{"formula": "Mn3FeP2", "sg": "Pmc21", "xc": "r²SCAN", "Mn 3d PDOS at EF (states/eV/Mn atom)": 0.48, "Fe 3d PDOS at EF (states/eV/Fe atom)": 0.46, "P 3p PDOS at EF (states/eV/P atom)": 0.14}
{"formula": "HgTe2", "sg": "P-421m, no. 113", "xc": "r2SCAN+rVV10", "density ρ [g/cc]": 7.51, "energy relative to the most stable decomposition products [meV/atom]": 22, "cohesive energy Ec [eV atom⁻¹]": 2.00}